According to r2SCAN+rVV10, a C10H12MnN2O6(100) slab in C2/c (outermost layer a half layer of H, subsurface H, from the bulk band edges) has a VBM depth below vacuum of 4.15 eV.

At the DFT (r2SCAN) level, a Mn2BeAs2(102) slab in P42/nmc shows a VBM depth below vacuum of 3.57 eV.

According to r2SCAN+rVV10, the (11-1) surface of LaCuTe2 in P21/c has a VBM depth below vacuum of 4.87 eV.

According to hybrid DFT (HSE06), a clinopyroxene CaFeGe2O6(010) slab (outermost layer 2 O, subsurface Ca, from the bulk band edges) has a VBM depth below vacuum of 5.24 eV.

At the DFT (r2SCAN) level, a Cs2PdC2(10-10) slab in P-3m1 shows a VBM depth below vacuum of 1.73 eV.

According to v2-sregTM, the (11-20) surface of CuSiAsS in R3m (3.8 Å film) has a VBM depth below vacuum of 5.44 eV.

At the hybrid DFT (HSE06) level, a C26H22Bi2Br6S4(010) slab in P-1 (outermost layer Br (out of C2Br), subsurface 2 Br, H, H, C, Bi, Bi, H, H and CHS, from the bulk band edges) shows a VBM depth below vacuum of 6.04 eV.

At the DFT (r2SCAN) level, the (100) surface of CaAgSb in Pnma (ending in Ca over Ag, from the bulk band edges) (remark: The ionisation energy lies outside the usual range, so it may be wrong) shows a VBM depth below vacuum of 1.79 eV.

According to hybrid DFT (HSE06), a SrMnSbF(100) slab in P4/nmm (outermost layer SrMnSbF, subsurface SrMnSbF, from the bulk band edges) has a VBM depth below vacuum of 3.92 eV.

At the DFT (r2SCAN) level, a Cu4TiTe4(101) slab in I-42m (outermost layer a half layer of Cu, subsurface Te, from the bulk band edges) shows a VBM depth below vacuum of 4.77 eV.

At the HISS level, a MgZn4Se4Te(010) slab in Cm (8.2 Å film) shows a VBM depth below vacuum of 6.59 eV.

According to hybrid DFT (HSE06), a CuAlSeS(11-1) slab in Cc (outermost layer Se, subsurface Al, Se and Al, from the bulk band edges) has a VBM depth below vacuum of 6.20 eV.

According to DFT (r2SCAN), the (110) surface of Cu2GaAlSe2S2 in C2 (ending in Cu over S, Cu, Se and Ga, from the bulk band edges) has a VBM depth below vacuum of 5.29 eV.

According to DFT (r2SCAN), the (112) surface of SrGa2(P2O7)2 in P-1 (ending in O over half a plane of O and O, from the bulk band edges) has a VBM depth below vacuum of 9.10 eV.

At the DFT (r2SCAN) level, the (131) surface of GaSbO4 in Cmmm (ending in O over O and GaSb, from the bulk band edges) shows a VBM depth below vacuum of 7.29 eV.

At the r2SCAN+U level, a CuMnSbO6(110) slab in P42nm (outermost layer 3 O, subsurface Cu2Mn2Sb2O6, from the bulk band edges) shows a VBM depth below vacuum of 7.38 eV.